Calculated properties

Calculations on Mg2Zn3O5 (I-4m2) with PBEsol yield a conventional cell volume of 237.3 Å³ and a number of formula units Z of 2.
Calculations on Cd2MgZn3Se6 (P1) with r²SCAN+D3(BJ) yield a conventional cell volume (Z = 1) of 297.6 Å³.
Calculations on Ta2Al (I4/mmm) with OFR2 yield a conventional cell volume of 102.5 Å³ and a number of atoms in the cell of 6.
Calculations on SrNb4O6 (P4/mmm) with r2SCAN yield a conventional cell volume of 282.7 Å³ and a number of formula units Z of 2.
Calculations on MgErIr4 (F-43m) with r2SCAN yield a conventional cell volume of 409.2 Å³ and a number of atoms in the cell of 24.
Calculations on C14 Laves phase NbFe2 with MACE-MPA-0 (a learned potential that was trained on PBE), at its own relaxed structure and not DFT's yield a conventional cell volume of 160.1 Å³ and a number of atoms in the cell of 12.
With r2SCAN, we obtain for Sr2SiO4 (P2_1/m) a conventional cell volume of 207.2 Å³, a number of formula units Z of 2 and a volume per atom of 14.80 Å³.
With revPBE, we obtain for Cs2Hg3I8 (Cm) (remark: it relaxed far from the starting structure) a conventional cell volume of 1629 Å³, a number of formula units Z of 2 and a volume per atom of 62.66 Å³.
With r²SCAN+rVV10, we obtain for Sr9Bi2Te6 (P-3m1) a conventional cell volume of 653.8 Å³, a number of atoms in the cell of 17 and a volume per atom of 38.46 Å³.
With PBEsol, we obtain for Ti7Sn4 (R-3m) a conventional cell volume (hexagonal axes, Z = 3) of 607.7 Å³ and a volume per atom of 18.41 Å³.
Calculations on RbNa5Bi2 (P3m1) with r²SCAN+rVV10 yield a conventional cell volume (8 atoms) of 272.1 Å³.
With r2SCAN, we obtain for CaAs2Se4 (P2_1/c) a conventional cell volume of 1561 Å³ and a number of atoms in the cell of 56.
With HSE06, we obtain for VRh8 (I4/mmm) a conventional cell volume of 241.0 Å³ and a number of atoms in the cell of 18.
Calculations on NaBiHf2O6 (Imm2) with PBEsol yield a conventional cell volume (Z = 2) of 261.9 Å³ and a volume per atom of 13.09 Å³.
Calculations on rock-salt NaCl (Fm-3m) with LDA yield a conventional cell volume of 165.9 Å³ and a number of atoms in the cell of 8.
Calculations on Na4Pd9Pb3 (Pm-3m) with r²SCAN+rVV10 yield a conventional cell volume of 276.0 Å³ and a number of formula units Z of 1.
With r²SCAN+rVV10, we obtain for KTlHg2Cl8 (P-1) a conventional cell volume (Z = 1) of 340.1 Å³.
Calculations on Sr12YCu12Sc11Se36 (C2/m) with r2SCAN yield a conventional cell volume (Z = 2) of 3293 Å³ and a volume per atom of 22.87 Å³.
Calculations on Ba2Mg2Ag2AlGa (Pm) with PET-OMAD-S (machine-learned potential) yield a conventional cell volume of 224.7 Å³ and a number of formula units Z of 1.
Calculations on TaCo2Cu (Immm) with PBEsol yield a conventional cell volume (8 atoms) of 96.15 Å³.
With PBEsol, we obtain for Sn4SSe2Te (R3m) a conventional cell volume (hexagonal axes, 24 atoms) of 641.6 Å³ and a volume per atom of 26.73 Å³.
With rVV10, we obtain for CsSmCdSe3 (Cmcm) a conventional cell volume (Z = 4) of 784.8 Å³.
With MACE-MPA-0+D3(BJ) (machine-learned potential), we obtain for Pb2HfTiO6 (P4mm) a conventional cell volume of 136.1 Å³, a number of formula units Z of 1 and a volume per atom of 13.61 Å³.
Calculations on Cd3SnTe3S (Cm) with PBEsol yield a conventional cell volume (32 atoms) of 937.8 Å³.